1. CaSnI4 (C2/m): r2SCAN + spin-orbit coupling band gap Eg including spin-orbit coupling (r2SCAN) 2.31 eV
2. AgF6PSe3 (C2/m): r2SCAN + spin-orbit coupling band gap Eg including spin-orbit coupling (r2SCAN) 1.99 eV